{"formula": "strontium hafnium sulfide", "sg": "Pmc21, #26", "xc": "r²SCAN", "average Bader charge of Sr [e]": 1.61, "average Bader charge of Hf [e]": 2.26, "average Bader charge of S [e]": -1.29}
{"formula": "Rb3Ag2PbCl9", "sg": "P-3m1", "xc": "r2SCAN+rVV10", "average Bader charge of Rb [e]": 0.89, "average Bader charge of Ag [e]": 0.78, "average Bader charge of Pb [e]": 1.44, "average Bader charge of Cl [e]": -0.63}
{"formula": "ordered BeTe0.6Se0.4", "sg": "I-4m2, #119", "xc": "r²SCAN", "electron mass m* in the basal (ab) plane [m0]": 0.30, "electron effective mass along the c axis [m0]": 3.9}
{"formula": "MgNi4Sb", "sg": "F-43m", "xc": "PBEsol", "Poisson's ratio from the Hill-averaged bulk and shear moduli": 0.344, "longitudinal sound velocity v_l (polycrystalline) [km s⁻¹]": 5.239, "v_t (polycrystal) [km s⁻¹]": 2.553, "Debye temperature from elastic wave velocities [K]": 362.5}